First-principles data

| crystal | space group | system | expt. | method | remark | result |
|---|---|---|---|---|---|---|
| CrNi₁₂Si₃ | #123 | - | - | r2SCAN meta-GGA | - | DOS at the Fermi level 0.57 per eV per atom |
| Na₂SnBr₆ | #162 | - | - | r2SCAN+rVV10 | - | CBM effective mass 0.70 m0 |
| Co₂MnSi(110) [Fm-3m] on top of SrZrO₃(001) [Pnma] | - | - | - | r2SCAN+rVV10 | - | shortest film–substrate distance 1.89 Å; interface dipole potential step ΔV 1.52 eV |
| EuP₆N₁₂H₄ | #42 | - | - | HSE06 hybrid DFT | - | calculated Eg^dir 3.01 eV |
| ordered ZnSn₀.₅Si₀.₅As₂ | #82 | - | - | r2SCAN meta-GGA | - | second-order elastic constant C11 106 GPa; second-order elastic constant C12 49.2 GPa; second-order elastic constant C13 51.1 GPa; second-order elastic constant C33 106 GPa; second-order elastic constant C44 53.3 GPa; second-order elastic constant C66 51.9 GPa |
| C26H30Cu2N4O10 | P-1 | - | - | r2SCAN+rVV10 | - | Bader volume averaged over N sites 13.7 Å³; Bader volume averaged over H sites 6.1 Å³; Bader volume averaged over Cu sites 9.3 Å³; Bader volume averaged over C sites 8.5 Å³; Bader volume averaged over O sites 15.5 Å³ |
| YB₂C₂ | #127 | - | - | r2SCAN meta-GGA | - | nearest-neighbour B–C distance 1.52 Å; nearest-neighbour Y–C distance 2.68 Å |
| MoPd₆Cu | #123 | - | - | r2SCAN meta-GGA | - | unscreened intraband plasma energy 3.40 eV; smallest principal Drude plasma energy ħω_p 3.03 eV; energy of the lowest-lying plasmon 8.62 eV; plasmonic figure of merit −ε′/ε″ at 633 nm 0.41; absorptance averaged over the solar spectrum in the opaque limit 30 %; daylight transmittance of a 10 nm film 11 % |
| CrTiVO₆ | #102 | - | - | r2SCAN+U | - | mean atoms-in-molecules (AIM) charge on Cr 1.94 e; mean atoms-in-molecules (AIM) charge on Ti 2.40 e; mean atoms-in-molecules (AIM) charge on V 2.41 e; mean atoms-in-molecules (AIM) charge on O -1.13 e |
| Ca₂BiF | #129 | - | - | r2SCAN shifted to the HSE06 gap + spin-orbit coupling | - | long-wavelength refractive index 2.73; electronic contribution to the dielectric constant 7.48; refractive index n (λ = 589 nm) 3.12; optical birefringence (λ → ∞) 0.122; refractive-index anisotropy at 589 nm 0.165; energy at which direct absorption first reaches 1 per micrometre 1.56 eV |
| MoTiSiGe₃ | #5 | -1.5% isotropic strain within the (010) plane | - | optB88-vdW | - | mean density of states in a window of roughly ±0.2 eV centred on EF 0.391 states/eV per atom; mean biaxial stress (tension positive) -4.493 GPa |
| hexagonal GaTe | P63/mmc | (0001) surface | - | r2SCAN meta-GGA | - | surface energy per unit area 0.03 J/m² |
| Ti₆Al₃C₂N | #8 | -2.4% isotropic strain within the (010) plane | - | MACE-MPA-0 (machine-learned potential) | - | strain energy Es 15.13 meV per atom; mean biaxial stress (tension positive) -7.638 GPa |
| Ta₅Si₃B | #193 | - | - | r2SCAN meta-GGA | - | number of 5d electrons per tantalum atom in filled states 4.2; mean energy of the filled tantalum 5d states measured from the Fermi level -3.34 eV; number of 3p electrons per silicon atom in filled states 2.9; mean energy of the filled silicon 3p states measured from the Fermi level -4.33 eV; number of 2p electrons per boron atom in filled states 2.5; mean energy of the filled boron 2p states measured from the Fermi level -4.04 eV |
| AgAu₅Ga | #123 | - | - | r2SCAN meta-GGA | - | second-order elastic constant C11 148 GPa; second-order elastic constant C12 116 GPa; second-order elastic constant C13 119 GPa; second-order elastic constant C33 138 GPa; second-order elastic constant C44 34.8 GPa; second-order elastic constant C66 12.0 GPa |
| ordered Cs₀.₅K₁.₅Pb₂O₃ | #146 | - | - | GW (G0W0 from r2SCAN) | - | calculated VBM–CBM gap 2.80 eV |
| HfZrC2 | P63/mmc | - | - | PET-OMat-S (machine-learned potential) | - | atomic volume 12.8 Å³/atom |
| Fe₅W(PO₄)₆ | #1 | - | - | r2SCAN+U | - | second-order elastic constant C45 -9.6 GPa; second-order elastic constant C46 -1.0 GPa; second-order elastic constant C56 4.7 GPa |
| BeTe | P63mc | - | BeTe (zinc blende, F-43m): smallest direct gap = 4.1 eV (300 K, optical reflection) | HSE06 hybrid DFT | - | calculated Eg^dir 3.73 eV |
| MnIn₂SnO₆ | #146 | +3% isotropic strain within the (10-10) plane | - | TPSS | - | magnetic moment per atom 0.50 μB per atom |
| BiF₃(101) [Pnma] on top of Ge(111) [Fd-3m] | - | - | - | r2SCAN+rVV10 | - | work of separation (WoS) 0.839 J/m²; shortest film–substrate distance 1.90 Å; interface dipole potential step ΔV -0.303 eV |
| AsSBr | #11 | 2D sheet, 3 layers thick | - | r2SCAN+D3(BJ)-ATM | - | cleaving energy 0.20 J/m² |
| Ca₂ZnGe₂O₇ | #113 | - | - | r2SCAN meta-GGA | - | Zn quadrupolar coupling constant CQ (absolute value) 0.587 MHz; highest NQR transition frequency for Zn 0.176 MHz; Vzz(Ge) 9.75 ×10²¹ V/m²; η of the EFG at Ge 0.88; Ge quadrupolar coupling constant CQ (absolute value) 46.2 MHz; highest NQR transition frequency for Ge 7.19 MHz |
| Li₂ZnTi₃O₈ | #198 | -1.6% isotropic strain within the (001) plane | - | DFT (PBEsol) | without LO-TO splitting | ω_max(Γ) 720 1/cm |